Computed values

## MgCdZn3Se5 (Imm2, no. 44)
PET-OMat-S (machine-learned potential) results
cell volume V: 509.3 Å³
number of formula units Z: 2

## CaAu (Pm-3m)
DFT-PBEsol results
cell volume V (2 atoms): 45.46 Å³

## tetragonal SrC2 (I4/mmm)
HSE06+D3 results
cell volume V: 110.3 Å³
number of formula units Z: 2

## NbCoAs (Pnma)
DFT (r2SCAN) results
cell volume V: 167.2 Å³
number of formula units Z: 4
volume per atom: 13.93 Å³

## FeBi2 (I4/mcm, no. 140)
DFT (r2SCAN) results
cell volume V: 282.5 Å³
number of formula units Z: 4

## TaNi6In (P4/mmm, no. 123)
DFT (r2SCAN) results
cell volume V: 98.10 Å³
number of formula units Z: 1

## BaZnCO3F2 (P63/m, no. 176)
DFT-PBEsol results
cell volume V: 198.0 Å³
number of formula units Z: 2

## AgBa2F6 (I4/mmm)
DFT (r2SCAN) results
cell volume V: 291.8 Å³
number of atoms in the cell: 18

## CaMgP2S6 (R3, no. 146)
DFT (r2SCAN) results
cell volume V (hexagonal axes): 704.1 Å³
number of atoms in the cell: 30
volume per atom: 23.47 Å³

## Bi2Ti4O11 (C2/c, no. 15)
r2SCANh results
cell volume V: 829.6 Å³
number of formula units Z: 4

## CdZn2Se3 (P21/m, no. 11)
rVV10 results
cell volume V: 290.0 Å³
number of formula units Z: 2

## Pb4CdTe5 (R-3m, no. 166)
DFT (r2SCAN) results
cell volume V (hexagonal axes, 30 atoms): 1003 Å³

## Na2AcYSe4 (P2/m, no. 10)
optB86b-vdW results
cell volume V (8 atoms): 221.6 Å³

## In8SeS4Te3 (Cmm2, no. 35)
DFT-PBEsol results
cell volume V: 866.4 Å³
number of formula units Z: 2
volume per atom: 27.07 Å³

## HfSi3N4 (P4/mmm, no. 123)
SevenNet-l3i5 (machine-learned potential) results
remark: doubtful: it relaxed to a cell whose proportions differ from the given one's by over 8%
cell volume V: 87.96 Å³
number of atoms in the cell: 8

## Mg2PbS3 (P-3m1, no. 164)
DFT (r2SCAN) results
cell volume V (6 atoms): 122.6 Å³

## Sr8RuPt3 (Pm-3m)
DFT (r2SCAN) results
cell volume V: 394.2 Å³
number of formula units Z: 1

## stannite-type Cu2HgSnTe4
r2SCAN+rVV10 results
cell volume V (16 atoms): 475.8 Å³
volume per atom: 29.74 Å³

## Cu2TlTe2 (I4/mmm, no. 139)
DFT-PBE results
cell volume V (10 atoms): 253.9 Å³

## diamond-cubic Ge (Fd-3m)
SCAN results
cell volume V (8 atoms): 182.1 Å³
volume per atom: 22.77 Å³

## PdB3 (P-6m2, no. 187)
MS-B86bl results
cell volume V (4 atoms): 34.65 Å³
volume per atom: 8.663 Å³

## Ba6Pd2Ge (Fmmm, no. 69)
r2SCAN+rVV10 results
cell volume V (36 atoms): 1460 Å³

## GdNiAl4Ge2 (R-3m)
DFT (r2SCAN) results
cell volume V (hexagonal axes, 24 atoms): 446.4 Å³
volume per atom: 18.60 Å³

## ThPd2Ge2 (I4/mmm, no. 139)
DFT (LDA) results
cell volume V (Z = 2): 181.4 Å³

## CdHg2Zn2S5 (R3m)
DFT-PBEsol results
cell volume V (hexagonal axes): 679.4 Å³
number of formula units Z: 3
volume per atom: 22.65 Å³

## CaAcV2O6 (Imm2, no. 44)
DFT (r2SCAN) results
cell volume V: 232.6 Å³
number of formula units Z: 2

## NaBiS2 (R-3m, no. 166)
MACE-MPA-0 (machine-learned potential) results
cell volume V (hexagonal axes): 293.9 Å³
number of atoms in the cell: 12

## Ga2AlAs3 (P3m1, no. 156)
DFT (LDA) results
cell volume V (6 atoms): 135.2 Å³
volume per atom: 22.53 Å³

## BaCaIn2Al2Te8 (P422, no. 89)
rev-vdW-DF2 results
cell volume V: 487.6 Å³
number of formula units Z: 1

## TlC2O2 (C2/m, no. 12)
DFT (r2SCAN) results
cell volume V: 332.0 Å³
number of atoms in the cell: 20
volume per atom: 16.60 Å³

## AcNpN2I (P21/m, no. 11)
r2SCAN+rVV10 results
cell volume V: 252.4 Å³
number of formula units Z: 2

## GdSbO4 (I41/a, no. 88)
r2SCAN+rVV10 results
cell volume V (Z = 4): 308.6 Å³